DFT-HSE06 predicts that the (010) surface of Hf2MoO6 [P-1] (ending in Hf over O, from the bulk band edges) has a surface electron affinity of 4.5 eV.
r2SCAN+rVV10 gives the (001) surface of rhenium oxytetrafluoride (ReOF4) [C2/c] (top layer O, then F and ReF2, from the bulk band edges) a surface electron affinity of 5.3 eV.
DFT-HSE06 gives a (010)-oriented Bi5Nb3O15 surface [Pnc2] (top layer O, then half a plane of O and O, from the bulk band edges) a surface electron affinity of 5.0 eV.
DFT-r2SCAN gives a (11-20)-oriented LiNbO3-type zinc metatitanate surface (top layer half a plane of O, then half a plane of O and O, from the bulk band edges) a surface electron affinity of 3.6 eV.